{"formula": "Ba6Ca6Mg(CO3)13", "sg": "R3", "xc": "DFT (r2SCAN)", "average partial charge on barium by Bader partitioning [e]": 1.68, "average partial charge on calcium by Bader partitioning [e]": 1.67, "average partial charge on magnesium by Bader partitioning [e]": 1.79, "average partial charge on carbon by Bader partitioning [e]": 2.35, "average partial charge on oxygen by Bader partitioning [e]": -1.35}
{"formula": "FePt12Ga3", "sg": "P4/mmm", "xc": "DFT (r2SCAN)", "average partial charge on iron by Bader partitioning [e]": 1.07, "average partial charge on platinum by Bader partitioning [e]": -0.34, "average partial charge on gallium by Bader partitioning [e]": 0.99}